| crystal | symmetry | case | method | remark | result | experiment |
|---|---|---|---|---|---|---|
| Na4PaHf3S8 | R-3m | - | DFT-r2SCAN | - | E_above_hull 53 meV atom⁻¹; energy of cohesion 5.01 eV atom⁻¹; density of states at the Fermi level 0.30 per eV per atom; band-structure Sommerfeld coefficient γ_band 11.2 mJ/(mol K²); mass density 5.74 g/cc; DFT+SOC formation energy -1.673 eV atom⁻¹ | - |
| δ-TiN | - | - | r²SCAN, quasi-harmonic to first order, at constant pressure, with the electrons' part, if any | - | constant-pressure heat capacity Cp at 300 K computed with the r2SCAN functional 37.8 J/(mol K) | heat capacity 36.2 J/(mol K) |
| triclinic Ba3Ge2B6O16 | No. 2 | - | DFT-r2SCAN | - | heat capacity at 50 K and constant volume 78 J/(mol K); heat capacity at 100 K and constant volume 173 J/(mol K); heat capacity at 200 K and constant volume 310 J/(mol K); heat capacity at 298 K and constant volume 410 J/(mol K); heat capacity at 600 K and constant volume 567 J/(mol K); heat capacity at 1000 K and constant volume 629 J/(mol K) | - |
| cubic Co2GaGe | No. 225 | (001) plane strained biaxially by +4.5%, remaining dimensions unchanged | PBEsol+DMFT | - | electronic specific heat coefficient Cel/T 20.300 mJ/(mol K²) | - |
| monoclinic Sc2Nb2O7 | No. 12 | - | PBEsol+DMFT | - | electronic specific heat coefficient Cel/T 18.50 mJ/(mol K²) | - |
| monoclinic Li3PuTi2S6 | No. 12 | - | DFT-r2SCAN | - | E_above_hull 40 meV atom⁻¹; energy of cohesion 4.61 eV atom⁻¹; density of states at the Fermi level 0.21 per eV per atom; band-structure Sommerfeld coefficient γ_band 6.0 mJ/(mol K²); mass density 4.25 g/cc; DFT+SOC formation energy -1.692 eV atom⁻¹ | - |
| a-Ge6Se60Te34 | - | - | r²SCAN+rVV10 | a learned potential made the glass | vibrational entropy at 300 K 5.59 k_B per atom; ZPE 21.8 meV atom⁻¹ | - |
| orthorhombic Zr3Al5 | No. 47 | - | DFT-r2SCAN | - | E_above_hull 76 meV atom⁻¹; energy of cohesion 4.89 eV atom⁻¹; density of states at the Fermi level 0.44 per eV per atom; band-structure Sommerfeld coefficient γ_band 8.32 mJ/(mol K²); mass density 4.63 g/cc | - |
| hexagonal W4TiN5 | No. 187 | - | PBEsol+DMFT | - | electronic specific heat coefficient Cel/T 10.34 mJ/(mol K²) | - |
| ScFe3Si2 | P6/mmm | - | DFT-r2SCAN | - | E_above_hull 5 meV atom⁻¹; energy of cohesion 5.03 eV atom⁻¹; density of states at the Fermi level 0.17 per eV per atom; band-structure Sommerfeld coefficient γ_band 2.40 mJ/(mol K²); mass density 5.54 g/cc | - |
| cubic Ca3In2Si3O12 | No. 230 | - | DFT-r2SCAN | - | heat capacity at 50 K and constant volume 34 J/(mol K); heat capacity at 100 K and constant volume 126 J/(mol K); heat capacity at 200 K and constant volume 268 J/(mol K); heat capacity at 298 K and constant volume 350 J/(mol K); heat capacity at 600 K and constant volume 448 J/(mol K); heat capacity at 1000 K and constant volume 478 J/(mol K) | - |
| monoclinic C4H12N2S2Zn | No. 15 | - | r²SCAN+rVV10 | - | heat capacity at 50 K and constant volume 52 J/(mol K); heat capacity at 100 K and constant volume 94 J/(mol K); heat capacity at 200 K and constant volume 149 J/(mol K); heat capacity at 298 K and constant volume 195 J/(mol K); heat capacity at 600 K and constant volume 311 J/(mol K); heat capacity at 1000 K and constant volume 393 J/(mol K) | - |
| hexagonal AlB2 | No. 191 | - | DFT-PBEsol | - | isotropically averaged linear thermal expansion coefficient (TEC) at 300 K 9.288 10⁻⁶/K; thermodynamic Grüneisen parameter γth at 300 K 1.632; heat capacity at constant pressure (300 K) 48.78 J/(mol K); entropy at 298.15 K 35.97 J/(mol K) | heat capacity 43.64 J/(mol K) (AlB2 type), standard entropy 34.73 J/(mol K) (298.15 K) |
| trigonal SrFe2Se6 | No. 162 | - | PBEsol+DMFT | - | electronic specific heat coefficient Cel/T 56.493 mJ/(mol K²) | - |
| InGaS2 | I4/mcm | - | DFT-PBEsol | - | entropy at 298.15 K 138.72 J/(mol K) | - |
| orthorhombic NbAlCo4 | No. 51 | 2/2 superlattice | PBEsol+DMFT | - | electronic specific heat coefficient Cel/T 42.510 mJ/(mol K²) | - |
| Ga13Sn3 | Amm2 | - | DFT-r2SCAN | - | E_above_hull 143 meV atom⁻¹; energy of cohesion 2.77 eV atom⁻¹; density of states at the Fermi level 0.39 per eV per atom; band-structure Sommerfeld coefficient γ_band 14.6 mJ/(mol K²); mass density 6.47 g/cc; DFT+SOC formation energy 0.144 eV atom⁻¹ | - |
| monoclinic ScNiAl3 | No. 11 | - | DFT-r2SCAN | - | E_above_hull 49 meV atom⁻¹; energy of cohesion 4.45 eV atom⁻¹; density of states at the Fermi level 0.41 per eV per atom; band-structure Sommerfeld coefficient γ_band 4.85 mJ/(mol K²); mass density 3.80 g/cc | - |
| tetragonal ThGeTe | No. 139 | - | r²SCAN+rVV10 | - | E_above_hull 9 meV atom⁻¹; energy of cohesion 5.46 eV atom⁻¹; density of states at the Fermi level 0.20 per eV per atom; band-structure Sommerfeld coefficient γ_band 1.38 mJ/(mol K²); mass density 8.84 g/cc; DFT+SOC formation energy -1.146 eV atom⁻¹ | ThGeTe (tetragonal): density 8.97 g/cm³ (powder, X-ray density) |
| TaPtSi | Pnma | - | PET-OMAD-S (machine-learned potential) | - | softest optical mode frequency at q = 0 (negative if unstable) 72.09 cm⁻¹; isotropically averaged linear thermal expansion coefficient (TEC) at 300 K 9.310 10⁻⁶/K; thermodynamic Grüneisen parameter γth at 300 K 2.363; heat capacity at constant pressure (300 K) 69.36 J/(mol K); entropy at 298.15 K 99.06 J/(mol K) | - |
| cubic Ta5Ti3 | No. 229 | lattice fixed to that of Ta5W3 | PBEsol+DMFT | - | electronic specific heat coefficient Cel/T 36.424 mJ/(mol K²) | - |
| β′-TiCu4 | - | - | PBEsol+DMFT | - | electronic specific heat coefficient Cel/T 7.125 mJ/(mol K²) | - |
| monoclinic VO(AsO4) | No. 14 | - | r²SCAN+rVV10 | - | heat capacity at 50 K and constant volume 16.8 J/(mol K); heat capacity at 100 K and constant volume 47.6 J/(mol K); heat capacity at 200 K and constant volume 93.8 J/(mol K); heat capacity at 298 K and constant volume 121.1 J/(mol K); heat capacity at 600 K and constant volume 155.4 J/(mol K); heat capacity at 1000 K and constant volume 166.6 J/(mol K) | - |
| monoclinic Hf2ZrNi2Rh2As4 | No. 6 | - | DFT-r2SCAN | - | E_above_hull 73 meV atom⁻¹; energy of cohesion 5.41 eV atom⁻¹; density of states at the Fermi level 0.64 per eV per atom; band-structure Sommerfeld coefficient γ_band 16.5 mJ/(mol K²); mass density 9.74 g/cc; DFT+SOC formation energy -0.856 eV atom⁻¹ | - |